First-principles data

r²SCAN, harmonic, at constant volume run on orthorhombic NbNiB₂ [Pnma, #62], element: Ni finished: r2SCAN harmonic phonon heat capacity at 298 K = 72.0 J/(mol K)
r²SCAN, harmonic, at constant volume run on orthorhombic ScRhH₃ [Cmcm, #63] finished: r2SCAN harmonic phonon heat capacity at 298 K = 63.5 J/(mol K)